Simulation summary

At the DFT (r2SCAN) level, B2HfMo in #38 shows a cell volume V of 91.20 Å³ and a number of formula units Z of 2.

At the SCAN level, C3Ti4V2 in #157 shows a cell volume V of 109.7 Å³ and a number of atoms in the cell of 9.